Computed values

Task: estimate the r2SCAN+rVV10 result for CuAlS2(101) (I-42d) on a Ca2SiO4(010) (Pnma) substrate.
Answer: work per unit area to separate the interface into two free surfaces 1.79 J m-2, minimum interfacial distance 1.76 Å and potential step due to the interface dipole 2.89 eV

Q: What does r2SCAN+rVV10 give for Fd-3m Ag2MoO4(111) on R-3m NaLuS2(0001)?
A: The work per unit area to separate the interface into two free surfaces is 1.53 J m-2, the minimum interfacial distance is 2.30 Å and the potential step due to the interface dipole is 2.68 eV.

Task: estimate the r2SCAN+rVV10 result for Immm LiC(011) on Fm-3m BaTe(100).
Answer: work per unit area to separate the interface into two free surfaces 0.406 J m-2, minimum interfacial distance 2.90 Å and potential step due to the interface dipole -0.549 eV

Q: What does r2SCAN+rVV10 give for Co(0001) on B-ended VB2(0001) (aluminium diboride structure) (remark: this method failed its lab check)?
A: The reversible work per unit area to separate the interface into two free surfaces is 4.49 J m-2, the work of adhesion (limited to the metal's work of cohesion) is 4.49 J m-2 and the contact angle is 40 deg.

Task: estimate the r2SCAN+rVV10 result for Rb2CaH4(001) (I4/mmm) on a BaSnO3(100) (Pm-3m) substrate.
Answer: work per unit area to separate the interface into two free surfaces 1.31 J m-2, minimum interfacial distance 1.82 Å and potential step due to the interface dipole -2.54 eV

Task: estimate the r2SCAN+rVV10 result for BeSe(110) (F-43m) on a WSe2(0001) (P63/mmc) substrate, fit 2.
Answer: work per unit area to separate the interface into two free surfaces 0.239 J m-2, minimum interfacial distance 3.61 Å and potential step due to the interface dipole -0.0546 eV

Task: estimate the r2SCAN+rVV10 result for P63/mmc Co(10-10) on I4/mmm Gd2BiO2(001).
Answer: work per unit area to separate the interface into two free surfaces 3.11 J m-2, minimum interfacial distance 2.93 Å and Φ(Co) − Φ(Gd2BiO2) 0.878 eV

Q: What does r2SCAN+rVV10 give for ScGe(010) (Cmcm) on a SrTiO3(100) (Pm-3m) substrate (remark: this method failed a lab check: work of separation)?
A: The work per unit area to separate the interface into two free surfaces is 2.53 J m-2.